First-principles data

Task: estimate the r2SCAN result for HfWB₂ (#38).
Answer: unscreened plasma frequency 3.34 eV, Fermi-surface rms average of vF 5.78 ×10⁵ m/s, ρλ 27.3 ×10⁻¹⁶ Ω m², lowest plasma frequency ωp 2.79 eV, maximum plasma frequency 3.72 eV and resistivity scaling figure of merit ρλ for the best axis 22.0 ×10⁻¹⁶ Ω m²

Q: What does r²SCAN+rVV10 give for La₈Ir₃PtTe₄ (#166)?
A: The Bader partial charge averaged over La sites is 1.53 e, the Bader partial charge averaged over Ir sites is -1.85 e, the Bader partial charge averaged over Pt sites is -1.66 e and the Bader partial charge averaged over Te sites is -1.26 e.

Task: estimate the r2SCAN result for BaSr₃Ni (#221).
Answer: imaginary part of the interband dielectric function at 3 eV 4.8 and imaginary part of the interband dielectric function at 5 eV 1.2

Task: estimate the r²SCAN shifted to the HSE06 gap result for SrYAgSe₂S (#63).
Answer: refractive index na at 589 nm 2.74, b-axis refractive index at 589 nm 2.70 and c-axis refractive index at 589 nm 2.68

Q: What does revTPSS give for Rb4Te3Se (Pm)?
A: The ΔHf is -0.91 eV/atom.

Task: estimate the r2SCAN result for amorphous Zr50Si31Al19 (remark: a learned potential made the glass).
Answer: constant-volume specific heat (harmonic approximation, 500 K) 0.404 kJ/(kg K) and constant-volume specific heat (harmonic approximation, 600 K) 0.409 kJ/(kg K)

Q: What does r2SCAN give for Pt2Si3 (P63/mmc)?
A: The imaginary part of the interband dielectric function at 0.5 eV is 16, the imaginary part of the interband dielectric function at 0.75 eV is 27, the imaginary part of the interband dielectric function at 1 eV is 25, the imaginary part of the interband dielectric function at 1.25 eV is 17, the imaginary part of the interband dielectric function at 1.5 eV is 13 and the imaginary part of the interband dielectric function at 2 eV is 12.

Q: What does LDA give for the (0001) surface of Na3Bi (P-3c1) (14.4 Å film)?
A: The surface electron affinity (EA) is 3.07 eV.

Q: What does r²SCAN+rVV10 give for M'-GdTaO₄(001) deposited on sulvanite-type Cu₃VSe₄(110)?
A: The interfacial work of separation is 0.814 J m-2, the shortest interatomic distance across the interface is 1.87 angstrom and the dipole-induced potential shift at the interface is 0.120 eV.

Q: What does PBEsol give for Pd₃Sb₂ (#72)?
A: The ΔHf is -0.45 eV/atom.

Task: estimate the r2SCAN result for GaB₃N₄ (#215).
Answer: harmonic mean of the directional hole effective masses 0.641 mₑ, highest zone-center phonon frequency of the computed cell 1035 cm⁻¹ and mixing energy relative to BN and GaN in the F4̄3m structure 347.3 meV per atom

Q: What does HSE06 give for Ca₄RuO₆(101̄1) (#167) (O termination above 2 Ca, from the bulk band edges)?
A: The surface electron affinity (EA) is 1.43 eV.

Task: estimate the PBEsol result for ordered Ba₀.₅Sr₀.₅Nb₂O₆ (#10).
Answer: CBM effective mass 0.79 mₑ

Task: estimate the r2SCAN result for La2AgSn2 (P4/mbm).
Answer: minimum Sn–Sn interatomic distance 2.92 angstrom, dNN(Ag–Sn) 3.03 angstrom and dNN(La–Sn) 3.23 angstrom

Q: What does r²SCAN+rVV10 give for UHBr₆ (#2)?
A: The net magnetization is 0.00 μB per atom.

Q: What does r²SCAN+rVV10 give for ordered SnTe₀.₂Se₀.₈ (#12)?
A: The second-order elastic constant C11 is 81.1 GPa, the second-order elastic constant C12 is 47.8 GPa, the second-order elastic constant C13 is 30.0 GPa, the second-order elastic constant C22 is 94.9 GPa, the second-order elastic constant C23 is 18.2 GPa and the second-order elastic constant C33 is 105 GPa.

Task: estimate the r²SCAN+rVV10 with HSE06 band edges result for the cubic La₂Hf₂O₇(110)/cubic CdF₂(110) heterojunction.
Answer: band offset VBM(La₂Hf₂O₇) − VBM(CdF₂) 2.58 eV and band offset CBM(La₂Hf₂O₇) − CBM(CdF₂) 3.26 eV

Task: estimate the r2SCAN result for Cd₃HgZn₃Te₇ (#160).
Answer: harmonic mean of the directional hole effective masses 0.219 mₑ

Q: What does r²SCAN+rVV10 give for C₁₆H₁₁CdIN₂O (#2)?
A: The energy above the hull (EAH) is 195 meV per atom, the energy of cohesion is 5.21 eV/atom, the density ρ is 2.20 g/cm³ and the formation energy E_f calculated with spin–orbit coupling (SOC) is -0.074 eV/atom.

Q: What does r2SCAN give for Mo₅B₆ (#65)?
A: The density ρ is 8.35 g/cm³, the decomposition energy (negative if stable) is 41 meV per atom, the energy of cohesion is 6.40 eV/atom and the N(EF) is 0.39 per eV per atom.

Q: What does r2SCAN give for Au₃AgZn₄ (#166) (+3.38% shear strain between [0001] and [11-20]) (remark: without LO-TO splitting)?
A: The ω_max(Γ) is 160 cm⁻¹.

Q: What does r2SCAN give for Gd₂ZnGa₃ (#8)?
A: The (ρλ)_max (worst transport axis) is 37.2 ×10⁻¹⁶ Ω m² and the spin polarization of the current is 36 %.

Task: estimate the r2SCAN result for Mg₂Pb₃S₃Se₂ (#44).
Answer: atomic volume 24.4 A^3/atom

Q: What does r2SCAN give for silver metaborate (#12)?
A: The dimensionless Fröhlich coupling strength for electrons is 2.25, the polaronic binding energy of a conduction electron is 113 meV, the electron polaron effective mass is 1.1 mₑ, the αh is 3.77, the Eb (hole polaron) is 195 meV and the hole effective mass including the polaron correction is 5.6 mₑ.